In0.9375Ga0.0625As/In0.25Ga0.75Sb heterojunction on InAs(001) by HSE06 + spin-orbit coupling => electron barrier from the first layer into the second 0.807 eV, hole barrier from the first layer into the second -0.672 eV, theoretical first layer's gap 0.277 eV, theoretical second layer's gap 0.411 eV